La6Pt4NiAuIn6 in P-62m, No. 189 by PET-OMat-S (machine-learned potential) => volume of the conventional unit cell (Z = 1) 438.1 Å³, volume per atom 24.34 Å³
Sc2O in I41/amd, No. 141 by DFT-r2SCAN => volume of the conventional unit cell 187.6 Å³, number of atoms in the cell 12
Nb3V3As2 in R32 by PET-OMAD-S (machine-learned potential) => volume of the conventional unit cell (hexagonal axes, 24 atoms) 353.6 Å³
TaMoS2Te2 in R3m, No. 160 by rev-vdW-DF2 => volume of the conventional unit cell (hexagonal axes) 401.9 Å³, number of formula units Z 3
Pd7Ga in Fm-3m by DFT-PBEsol => volume of the conventional unit cell 462.2 Å³, number of atoms in the cell 32
KSr3Ir2Ta2O12 in Pn-3, No. 201 by DFT-r2SCAN => volume of the conventional unit cell 502.4 Å³, number of atoms in the cell 40, volume per atom 12.56 Å³
CoAl in P213, No. 198 by PET-OMat-S (machine-learned potential) => volume of the conventional unit cell 96.98 Å³, number of formula units Z 4, volume per atom 12.12 Å³
MgZn4Bi in F-43m, No. 216 by DFT-r2SCAN => volume of the conventional unit cell 439.7 Å³, number of atoms in the cell 24
Mo4Rh3Pt in Fmm2, No. 42 by DFT-PBEsol => volume of the conventional unit cell (32 atoms) 460.6 Å³, volume per atom 14.39 Å³
Ga2Al6N6AsP in Cm, No. 8 by SevenNet-l3i5 (machine-learned potential) => volume of the conventional unit cell 419.2 Å³, number of atoms in the cell 32
Pt7I8Br6 in P1, No. 1 by DFT-r2SCAN => volume of the conventional unit cell (42 atoms) 1398 Å³
L12 ScGa3 in Pm-3m, No. 221 by DFT-PBE => volume of the conventional unit cell 70.26 Å³, number of formula units Z 1, volume per atom 17.56 Å³
Ac3As in P-6m2 by DFT-r2SCAN => volume of the conventional unit cell (4 atoms) 166.4 Å³, volume per atom 41.61 Å³
Rb2GeBr2Cl2 in Fmm2, No. 42 by r²SCAN+rVV10 => volume of the conventional unit cell (Z = 4) 926.0 Å³
Ga4PAsSb2 in Amm2, No. 38 by DFT (LDA) => volume of the conventional unit cell 386.7 Å³, number of atoms in the cell 16, volume per atom 24.17 Å³
CuC4N3 in Ima2, No. 46 by DFT-r2SCAN => volume of the conventional unit cell (32 atoms) 455.0 Å³
Na6AsBi in P-6m2, No. 187 by DFT-HSE06 => volume of the conventional unit cell 223.0 Å³, number of formula units Z 1
TiRu4Zn2Ge in P4/mmm, No. 123 by AM05 => volume of the conventional unit cell (8 atoms) 106.9 Å³
Fe6CoPdNi2 in P4mm, No. 99 by DFT-PBEsol => volume of the conventional unit cell 114.2 Å³, number of atoms in the cell 10
Ca2Pd2Ag in Immm, No. 71 by DFT-PBEsol => volume of the conventional unit cell 212.2 Å³, number of atoms in the cell 10, volume per atom 21.22 Å³
rutile WO2 by RPBE => volume of the conventional unit cell (Z = 2) 68.58 Å³
rock salt CaS by DFT-r2SCAN => volume of the conventional unit cell (8 atoms) 185.6 Å³
CuInS2 in C2/m, No. 12 by DFT-PBEsol => volume of the conventional unit cell (Z = 2) 179.6 Å³
ScCoSi in Pnma, No. 62 by DFT-PBEsol => volume of the conventional unit cell (12 atoms) 169.8 Å³
NiInAs in P4/nmm, No. 129 by DFT-HSE06 => volume of the conventional unit cell 103.7 Å³, number of atoms in the cell 6
Ga4AlP3As2 in R3m, No. 160 by MACE-MPA-0 (machine-learned potential) => volume of the conventional unit cell (hexagonal axes) 656.7 Å³, number of formula units Z 3
AgAlSTe in Cc, No. 9 by BEEF-vdW => volume of the conventional unit cell 427.8 Å³, number of atoms in the cell 16
Ti4FeSi in P4/mcc by DFT-r2SCAN => volume of the conventional unit cell 184.9 Å³, number of atoms in the cell 12
Ti4Cu3 in I4/mmm, No. 139 by DFT-PBEsol => volume of the conventional unit cell 200.0 Å³, number of formula units Z 2
Ti2NbCo in P4/mmm, No. 123 by DFT-PBEsol => volume of the conventional unit cell 58.78 Å³, number of atoms in the cell 4, volume per atom 14.70 Å³
Nb6Pt3CuNi2 in C2/m, No. 12 by DFT (LDA) => volume of the conventional unit cell (24 atoms) 353.0 Å³
LuUIr2 in Fm-3m, No. 225 by DFT-r2SCAN => volume of the conventional unit cell 312.0 Å³, number of atoms in the cell 16